compound	symmetry	theory	result
HgSiN2	Pna21	r2SCAN	conventional cell volume 195.7 Å³; number of atoms in the cell 16; volume per atom 12.23 Å³
YRuB4	Pbam	r2SCAN	conventional cell volume 243.1 Å³; number of formula units Z 4
Al6N3As2P	P31m	PET-OMAD-S (machine-learned potential)	conventional cell volume (12 atoms) 187.3 Å³
YFe2GaC	Cmcm	r2SCAN	conventional cell volume (20 atoms) 286.0 Å³; volume per atom 14.30 Å³
C2F6S	P21/m	rev-vdW-DF2	conventional cell volume 242.6 Å³; number of formula units Z 2
CuZnO2	P3m1	SOGGA	conventional cell volume (4 atoms) 45.83 Å³
zinc-blende InAs	F-43m	PBE+D3(BJ)	conventional cell volume (8 atoms) 229.0 Å³
NaCePdSe3	P21/m	r²SCAN+rVV10	conventional cell volume 302.9 Å³; number of formula units Z 2
Ti3TaNi12	P-6m2	r2SCAN	conventional cell volume (Z = 1) 185.0 Å³
HgSnS	P3m1	r2SCAN	conventional cell volume (3 atoms) 82.60 Å³; volume per atom 27.53 Å³
CuAl2-type Ta2Ni	I4/mcm	mBEEF	conventional cell volume (Z = 4) 179.8 Å³
Ca2Cu4SeS3	Cm	PET-MAD-S 1.6 (machine-learned potential)	conventional cell volume 355.1 Å³; number of atoms in the cell 20
MgS	P63mc	r2SCAN	conventional cell volume 361.2 Å³; number of formula units Z 8
LiSrAs	Pnma	HSE06	conventional cell volume (12 atoms) 277.9 Å³
Mg2ZnCd2O5	Imm2	r²SCAN+rVV10	conventional cell volume (20 atoms) 265.9 Å³
BaMgPH	P4/nmm	HSE06	conventional cell volume (Z = 2) 175.8 Å³; volume per atom 21.98 Å³
CoAg	R-3m	EAM (force field)	conventional cell volume (hexagonal axes) 85.78 Å³; number of atoms in the cell 6
Li3Co2AgO6	C2/m	PBEsol	conventional cell volume (24 atoms) 219.7 Å³
BaTeBr	Immm	r2SCAN	conventional cell volume 480.7 Å³; number of atoms in the cell 12; volume per atom 40.06 Å³
B2 ZrRh	-	CHGNet 0.3.0 (machine-learned potential)	conventional cell volume (Z = 1) 36.28 Å³; volume per atom 18.14 Å³
Na3Ba2CaP2Sb	Amm2	AM05	conventional cell volume (18 atoms) 507.5 Å³; volume per atom 28.19 Å³
TaVS	P21/c	r2SCAN	conventional cell volume 175.7 Å³; number of atoms in the cell 12
Fe3Co2Pd	P2/m	PET-OMat-S (machine-learned potential)	conventional cell volume (6 atoms) 74.44 Å³
HfWTi2O8	Cmmm	CHGNet 0.3.0 (machine-learned potential)	conventional cell volume 279.3 Å³; number of formula units Z 2